- RhGeS (space group P21/c): r²SCAN shear modulus 86 GPa, Young's modulus 215 GPa
- lithium fluoride (space group Immm): r²SCAN+rVV10 shear modulus 24 GPa, Young's modulus 57 GPa; vs lab value: LiF (Fm-3m): shear modulus 45 GPa, Young's modulus 110 GPa
- cesium hexabromoplatinate(IV) (space group P-3m1): r²SCAN+rVV10 shear modulus 6.2 GPa, Young's modulus 16.4 GPa
- beryllium (space group Pnma): r²SCAN shear modulus 125 GPa, Young's modulus 280 GPa; vs lab value: Be (30-layer polytype, P63/mmc): Young's modulus 303 GPa (polycrystal, O-30H grade, slight BeO content); Be (P63/mmc): shear modulus 145 GPa (298 K)
- SrFe2P2 (space group I4/mmm): r²SCAN shear modulus 44 GPa, Young's modulus 108 GPa
- HoThAsS (space group P4/mmm): r²SCAN shear modulus 52 GPa, Young's modulus 134 GPa
- K3Mg2PbBi3 (space group P2/c): r²SCAN+rVV10 shear modulus 7 GPa, Young's modulus 19 GPa
- RbTlSe (space group C2/m): r²SCAN+rVV10 shear modulus 7 GPa, Young's modulus 19 GPa
- zirconium sulfocarbide (space group R-3m): r²SCAN shear modulus 101 GPa, Young's modulus 251 GPa
- V2SnC MAX phase: GGA-PBE shear modulus 74 GPa, Young's modulus 187 GPa
- SrRu2As2 (space group I4/mmm): r²SCAN shear modulus 43 GPa, Young's modulus 109 GPa
- CsTlSnTe3 (space group Cmcm): r²SCAN+rVV10 shear modulus 6 GPa, Young's modulus 17 GPa